Calculated properties

Within r2SCAN+rVV10, Ru2CoS6 in Pbca is found to have a states at Fermi level of 0.13 per eV per atom.